Simulation summary

formula, space group, system, functional, remark, result
MAX-phase Mn2GaC, -, -, PBEsol+DMFT at 600 K with a fixed double counting, -, share of the density of states projected onto magnetic ions at the poorer gap edge in dynamical mean-field theory (0 if there is no gap or a wide band sets it) 0.00 %; mean persistent Mn moment (DMFT) 1.68 Bohr magnetons
Bi2O2S, "C2/c, #15", -, r2SCAN, has imaginary modes, maximum imaginary frequency in the phonon spectrum (given as negative) -64 cm^-1; frequency of the highest phonon mode 549 cm^-1; highest Γ-point LO phonon wavenumber 549 cm^-1
indium selenide In4Se3, "Pnnm, #58", "I_Se center, 4g site at (0.36, 0.77, 0)", HSE06, -, E(0/+) - E_VBM 0.60 eV; E_CBM - E(0/+) 0.00 eV
strontium silver scandium selenide SrAgScSe3, "P21/m, #11", valence-band holes, HSE06 + spin-orbit coupling, -, (S²σ/τ)_max at T = 300 K 4.8 ×10¹⁰ W/(m K² s); (S²σ/τ)_max at T = 600 K 12 ×10¹⁰ W/(m K² s); (S²σ/τ)_max at T = 900 K 18 ×10¹⁰ W/(m K² s)
intermetallic SrAu, "P21/m, #11", -, r2SCAN, -, plasma energy ħω_p 2.85 eV; RMS Fermi velocity 4.22 ×10⁵ m/s; product of resistivity and mean free path 28.0 ×10⁻¹⁶ Ω m²; min. plasma freq. 2.18 eV; maximum plasma frequency 3.53 eV; ρλ along the most favorable axis 20.1 ×10⁻¹⁶ Ω m²
Y2MgRh5Ge2, P4/mbm, -, r2SCAN, -, real part ε_1 of the complex permittivity for 633 nm light -3.1; absorptive part ε_2 of the complex permittivity for 633 nm light 17
intermetallic Sc6IrAg5, "Cmmm, #65", -, r2SCAN, -, real part ε_1 of the complex permittivity for 633 nm light -3.5; absorptive part ε_2 of the complex permittivity for 633 nm light 8.6
intermetallic Mg13Mn, "C2/m, #12", -, r2SCAN, -, shear modulus 20.1 GPa; Young's modulus (Y) 51.5 GPa; transverse contraction ratio 0.28; mass per unit volume 1.98 g cm⁻³; bulk modulus 39.5 GPa; A^U 0.26
BaIn2Sn6, Immm, -, r2SCAN, -, Fermi-level density of states 0.43 per eV per atom
MnPtNi2N, P4/mmm, spins parallel, N12, -, electronic DOS in a window of about ±0.4 eV centered on the Fermi energy 0.968 states/eV per atom; spin polarisation of the electronic states near the Fermi level 3.40 %; maximum atom-resolved spin moment 2.730 Bohr magnetons
CrH2Cl6, "C2/c, #15", -, r2SCAN+U+rVV10, -, mean Cr Bader volume 8.5 Å3; mean H Bader volume 3.9 Å3; mean Cl Bader volume 28.8 Å3
CH4AgClN2S, "Pbca, #61", -, r2SCAN+rVV10, -, m_e*[001] 0.65 mₑ; m_e* along b 0.79 mₑ; m_e*[100] 13 mₑ
silicon zirconium phosphorus oxide glass (Si0.72Zr0.23P0.05O2.025), -, -, r2SCAN+rVV10, a learned potential made the glass, Cahill–Pohl κ_min at 300 K 0.94 W/m-K; high-T Cahill-Watson-Pohl minimum thermal conductivity 1.0 W/m-K; longitudinal sound speed c_L 5.25 km/s; transverse elastic wave velocity 3.06 km/s
rubidium aluminum bromide RbAlBr6, "P1, #1", -, r2SCAN+rVV10, -, effective mass m_n* for electrons 25° away from [10−1] 0.53 mₑ
Ba4Y2Cu6NiO15, "Cm, #8", -, r2SCAN+U, -, Ba 5p orbital occupancy per atom 5.9; occupied Ba 5p band center relative to the Fermi level -10.95 eV; Y 4d orbital occupancy per atom 1.2; occupied Y 4d band center relative to the Fermi level -3.30 eV; Cu 3d orbital occupancy per atom 9.2; occupied Cu 3d band center relative to the Fermi level -3.91 eV
WBr2Cl2, "C2/m, #12", -, r2SCAN+U+rVV10 shifted to the HSE06 gap, -, static refractive index n(0) 2.25; high-frequency dielectric constant 5.08; RI at 589 nm 2.58; Δn (long-wavelength limit) 0.234; Δn at 589 nm 0.572; photon energy at which the direct absorption coefficient reaches 1 μm⁻¹ 2.22 eV
amorphous Sb35As29S36, -, -, r2SCAN+rVV10, a learned potential made the glass, mass density ρ_m 4.603 g cm⁻³; Young's modulus (Y) 25.394 GPa; average atomic coordination 2.673; mean nearest-neighbour bond distance 2.545 Å; formation energy per atom (E_form) -0.056 eV/atom
Sr6N3H2Br, "P-3m1, #164", -, r2SCAN, -, E_form -1.01 eV/atom
zirconium tin phosphide Zr2SnP, "R3m, #160", -, r2SCAN, -, single-crystal elastic constant C11 136 GPa; single-crystal elastic constant C12 91.4 GPa; single-crystal elastic constant C13 94.2 GPa; single-crystal elastic constant C33 180 GPa; single-crystal elastic constant C44 79.4 GPa; single-crystal elastic constant C14 -18.0 GPa
yttrium scandium silicide YScSi, "I4/mmm, #139", -, r2SCAN, -, net magnetization 0.28 Bohr magnetons per atom
nickel telluride Ni2Te, "P-3m1, #164", "(0001)-oriented surface, spin-unpolarized", LDA, -, work function 4.28 eV
LiBr(110)/AlGaN2(100) [wurtzite (11-20)] heterostructure, -, -, r2SCAN+rVV10 with HSE06 band edges, -, E_v(LiBr) - E_v(AlGaN2) -1.04 eV; E_c(LiBr) - E_c(AlGaN2) 0.70 eV
LiPt2Al, Fm-3m, -, r2SCAN with the RPA's correction, -, RPA-corrected average energy of a set of vacancies 1.09 eV
strontium gold iodide Sr3AuI3, "P21/m, #11", -, r2SCAN+rVV10, -, Au 5d orbital occupancy per atom 9.9; occupied Au 5d band center relative to the Fermi level -4.91 eV; I 5p orbital occupancy per atom 5.7; occupied I 5p band center relative to the Fermi level -4.41 eV
intermetallic Ni2VSn, "C2/m, #12", -, r2SCAN, -, largest on-site spin moment (sphere-integrated) 1.59 Bohr magnetons
PtGeTe, "P213, #198", -, r2SCAN, -, m_e* (DOS) 2.8 mₑ; effective DOS N_c (T = 300 K) 1.2e+20 cm^-3; CB1–CB2 separation 0.00 eV; hole effective mass m_h* 0.22 mₑ; m_h* (DOS) 1.3 mₑ; effective DOS N_v (T = 300 K) 3.9e+19 cm^-3
intermetallic TaFe4Zn, "F-43m, #216", "Sc_Ta center, site fraction 1/4", GAM, -, electronic DOS in a window of about ±0.4 eV centered on the Fermi energy 0.907 states/eV per atom; spin polarisation of the electronic states near the Fermi level -43.99 %; net magnetic moment of the simulation cell (spin only) 34.93 Bohr magnetons; maximum atom-resolved spin moment 2.484 Bohr magnetons
C8H16N2O12Se2V2, "P-1, #2", -, r2SCAN+rVV10, -, computed minimum direct band gap 1.80 eV
zirconium vanadium oxide Zr9VO20, "P1, #1", -, r2SCAN+U, -, E_form -3.65 eV/atom
sodium chromium vanadium selenide NaCr3V2Se8, "C2/m, #12", -, r2SCAN, -, main component V_zz of the EFG tensor at Na -0.55 ×10²¹ V/m²; EFG asymmetry (Na) 0.58; size of the Na NMR quadrupolar coupling C_Q 1.39 MHz; frequency of the uppermost Na NQR line 0.731 MHz; main component V_zz of the EFG tensor at V 1.74 ×10²¹ V/m²; EFG asymmetry (V) 0.74
rhombohedral GeTe(11-20)/Au2O3(010) stack, -, -, r2SCAN+rVV10, -, work of separation (WoS) 1.99 J m-2; minimum atom–atom distance between film and substrate 1.89 Å; interfacial dipole energy -1.29 eV
cesium cadmium bromide Cs2CdBr4, "P21/c, #14", -, r2SCAN+rVV10, -, computed band gap 3.93 eV